DFT results

| Compound | Space group | System | Theory | Result |
|---|---|---|---|---|
| chalcopyrite CdGeAs2 | - | ε_[110] = +3%, uniaxial | GAM | softest optical mode frequency at q = 0 (negative if unstable) 47.33 cm^-1 |
| TiCo6Al5 | Cmmm | - | r2SCAN meta-GGA | average QTAIM charge of Ti 1.38 e; average QTAIM charge of Co -1.84 e; average QTAIM charge of Al 1.93 e |
| hexagonal WSi2 | P6222 | - | r2SCAN meta-GGA | mean linear expansion coefficient α at 1000 K 8.2 10⁻⁶/K; mean linear expansion coefficient α at 1300 K 8.3 10⁻⁶/K |
| ordered Mg0.5Zn0.5Se | R3m | - | r2SCAN+rVV10 | average phonon frequency of the Mg atoms 264 cm^-1; average phonon frequency of the Zn atoms 139 cm^-1; average phonon frequency of the Se atoms 148 cm^-1 |